Within HSE06, YGa$_8$Al$_7$As$_{16}$ (I-42m) is found to have a magnetic moment per formula unit of 0.00 μB. Mo$_4$NiSiB$_2$ (I4/mcm) was studied in r²SCAN, where its magnetic moment per formula unit equals 0.00 μB. Within vdW-DF2, Cs2V2Br5Cl (Amm2) (remark: not the ground state) is found to have a magnetic moment per formula unit of 6.0 μB. Fe4GaN5 (I-4) was studied in r²SCAN, where its magnetic moment per formula unit equals 0.00 μB. Ag2V4O11 (Cm) was studied in r²SCAN, where its magnetic moment per formula unit equals 0.00 μB. Within r²SCAN, BaTi$_5$Al$_3$ (P2$_1$/m) is found to have a magnetic moment per formula unit of 0.00 μB. BaAs$_4$O$_6$S (P6/mmm) was studied in optB86b-vdW, where its magnetic moment per formula unit equals 0.00 μB. Within r²SCAN, Na$_2$CdCl$_4$ (Imma) is found to have a magnetic moment per formula unit of 0.00 μB. Within r²SCAN, Ge$_2$VSbTe$_5$ (P3m1) (remark: another spin order may be lower) is found to have a magnetic moment per formula unit of 2.12 μB. double perovskite Ca$_2$MgWO$_6$ was studied in HSE06, where its magnetic moment per formula unit equals 0.00 μB. CoCu$_{11}$ (C2/m) was studied in r²SCAN (remark: another spin order may be lower), where its magnetic moment per formula unit equals 1.89 μB. Within r²SCAN, CoOs2Ir5 (P4/nmm) is found to have a magnetic moment per formula unit of 0.00 μB. Co$_3$PdMn$_4$ (Im-3m) was studied in PBEsol (remark: another spin order may be lower), where its magnetic moment per formula unit equals 17.00 μB. Sr$_3$WO$_6$ (P2$_1$/c) was studied in r²SCAN+U, where its magnetic moment per formula unit equals 0.00 μB. Within r²SCAN, Nb$_5$FeB$_2$ (I4/mcm) is found to have a magnetic moment per formula unit of 0.00 μB. ZnTiNiO$_4$ (Imma) was studied in HSE06 (remark: other calculations of this phase find no net moment), where its magnetic moment per formula unit equals 2.00 μB. LiBaP (P6$_3$/mmc) was studied in r²SCAN, where its magnetic moment per formula unit equals 0.00 μB. Within PBEsol, HfV$_2$S$_4$ (Imma) is found to have a magnetic moment per formula unit of 0.00 μB. Within PBEsol, ZrWRu$_2$P$_2$ (P2$_1$/m) is found to have a magnetic moment per formula unit of 0.00 μB. Within PBE+U, ScNi$_2$O$_4$ (P-1) (remark: another spin order may be lower) is found to have a magnetic moment per formula unit of 1.00 μB. Within r²SCAN, MnFeCo$_2$ (P4/mmm) is found to have a magnetic moment per formula unit of 9.23 μB. Within r²SCAN, CaCu$_6$As$_2$ (P4/mmm) is found to have a magnetic moment per formula unit of 0.00 μB. Within r²SCAN, Na$_3$Cu$_4$S$_4$ (Pbam) is found to have a magnetic moment per formula unit of 0.00 μB. Within r²SCAN, TiPd$_2$Al$_3$ (P4/mmm) is found to have a magnetic moment per formula unit of 0.00 μB. Within PBEsol, UCuSb (P6$_3$/mmc) (remark: another spin order may be lower) is found to have a magnetic moment per formula unit of 2.46 μB. Within r²SCAN, ScNi2TaO6 (R3) is found to have a magnetic moment per formula unit of 0.00 μB. Mn$_3$AlC (Pm-3m) was studied in r²SCAN, where its magnetic moment per formula unit equals 0.00 μB. Within r²SCAN, MnCuAl$_2$ (P4/mmm) is found to have a magnetic moment per formula unit of 0.00 μB. Within r²SCAN, TaTi$_4$VC$_3$ (P3m1) (remark: another spin order may be lower) is found to have a magnetic moment per formula unit of 1.19 μB. TiV$_6$Al$_2$ (C2/m) was studied in r²SCAN, where its magnetic moment per formula unit equals 0.00 μB. GeTaN$_3$ (P2$_1$/m) was studied in r²SCAN, where its magnetic moment per formula unit equals 0.00 μB. HfRu$_2$Cd (P4/mmm) was studied in HSE06 (remark: another spin order may be lower), where its magnetic moment per formula unit equals 1.00 μB.